Simulation summary

Within r²SCAN, RbCoH3 (P63/mmc) is found to have a dip position in the reflection spectrum of 480 nm and a dip reflectance of 7 %. La2NiAl10 (I4/mmm) was studied in r²SCAN, where its dip position in the reflection spectrum equals 440 nm and its dip reflectance equals 57 %. CuSe$_{4}$Y$_{5}$ (C2/m) was studied in r²SCAN, where its dip position in the reflection spectrum equals 400 nm and its dip reflectance equals 18 %. 2H-vanadium(IV) telluride (P6$_{3}$/mmc) was studied in r²SCAN+rVV10, where its dip position in the reflection spectrum equals 580 nm and its dip reflectance equals 40 %. Within r²SCAN, Heusler Au$_{2}$CeIn is found to have a dip position in the reflection spectrum of 440 nm and a dip reflectance of 40 %. CTeY$_{2}$ (R3m) was studied in r²SCAN, where its dip position in the reflection spectrum equals 520 nm and its dip reflectance equals 28 %. Within r²SCAN+rVV10, AuS$_{2}$Tl (P4/mbm) is found to have a dip position in the reflection spectrum of 480 nm and a dip reflectance of 33 %. Within r²SCAN, Al$_{8}$Co$_{2}$Yb (Pbam) is found to have a dip position in the reflection spectrum of 500 nm and a dip reflectance of 51 %. IrRhSi$_{2}$Y$_{2}$ (Pmc2$_{1}$) was studied in r²SCAN, where its dip position in the reflection spectrum equals 610 nm and its dip reflectance equals 41 %. WRhP2 (P63/mmc) was studied in r²SCAN, where its dip position in the reflection spectrum equals 560 nm and its dip reflectance equals 46 %. Ca3GaAl3 (C2/m) was studied in r²SCAN, where its dip position in the reflection spectrum equals 620 nm and its dip reflectance equals 52 %. S$_{4}$Sc$_{3}$ (C2/m) was studied in r²SCAN, where its dip position in the reflection spectrum equals 720 nm and its dip reflectance equals 9 %. Within r²SCAN, CaIr2In5 (Immm) is found to have a dip position in the reflection spectrum of 390 nm and a dip reflectance of 42 %. Within r²SCAN, AlMnRu$_{2}$ (P4/mmm) is found to have a dip position in the reflection spectrum of 500 nm and a dip reflectance of 48 %. Within r²SCAN, Cr (Im-3m) is found to have a dip position in the reflection spectrum of 470 nm and a dip reflectance of 49 %. Within r²SCAN+rVV10, LaSnOSe2 (P4/nmm) is found to have a dip position in the reflection spectrum of 640 nm and a dip reflectance of 21 %.